{"compound": "SrAl6Zn4", "space_group": "P-6m2, hexagonal", "method": "HISS", "cell volume V (11 atoms) [Å³]": 199.6}
{"compound": "orthorhombic OsB2", "space_group": "Pmmn", "method": "r2SCAN", "unit cell volume (Z = 2) [Å³]": 54.90, "volume per atom [Å³]": 9.150}
{"compound": "Cr3Si-type Nb3Rh", "method": "WC", "volume of the unit cell (8 atoms) [Å³]": 133.9}
{"compound": "ZrSeTe", "space_group": "P3m1", "method": "vdW-DF3-opt1", "unit cell volume [Å³]": 81.51, "number of atoms in the cell": 3}
{"compound": "Ti2Ir2Co2MgGa", "space_group": "P-4m2, tetragonal", "method": "PBEsol", "cell volume [Å³]": 107.2, "number of atoms in the cell": 8, "volume per atom [Å³]": 13.40}
{"compound": "Cu2InGaSe4", "space_group": "I-4, tetragonal", "method": "r2SCAN", "volume of the conventional unit cell [Å³]": 370.7, "number of formula units Z": 2}
{"compound": "copper diphosphide", "space_group": "P21/c, monoclinic", "method": "rev-vdW-DF2", "unit cell volume [Å³]": 193.8, "number of formula units Z": 4, "volume per atom [Å³]": 16.15}
{"compound": "Ti2IrCu", "space_group": "P4/mmm, tetragonal", "method": "PBEsol", "cell volume (Z = 1) [Å³]": 56.97, "volume per atom [Å³]": 14.24}
{"compound": "In2GeSe2", "space_group": "Pnma, orthorhombic", "method": "r2SCAN+rVV10", "unit cell volume (Z = 4) [Å³]": 573.2, "volume per atom [Å³]": 28.66}
{"compound": "InAl3AsP3", "space_group": "Amm2, orthorhombic", "method": "r2SCAN", "cell volume V [Å³]": 357.1, "number of formula units Z": 2, "volume per atom [Å³]": 22.32}
{"compound": "RbTbSe2", "space_group": "R-3m", "method": "r2SCAN+D4", "cell volume V (hexagonal axes, Z = 3) [Å³]": 366.7, "volume per atom [Å³]": 30.56}
{"compound": "Cs2RbTlBi2", "space_group": "Ibam, orthorhombic", "method": "r2SCAN+rVV10", "unit cell volume (24 atoms) [Å³]": 1125}
{"compound": "cesium hexafluoroiridate(IV)", "space_group": "P-3m1, trigonal", "method": "SevenNet-l3i5 (machine-learned potential)", "unit cell volume [Å³]": 180.0, "number of atoms in the cell": 9}
{"compound": "Hf4AlPb", "space_group": "I422", "method": "r2SCAN+rVV10", "unit cell volume (Z = 2) [Å³]": 255.7, "volume per atom [Å³]": 21.31}
{"compound": "Ba2FeSn2O7", "space_group": "P-421m, tetragonal", "method": "PBE+U", "unit cell volume (Z = 2) [Å³]": 457.2}
{"compound": "wurtz-stannite Ag2CdSiS4", "method": "r2SCAN+rVV10", "conventional cell volume [Å³]": 350.1, "number of formula units Z": 2}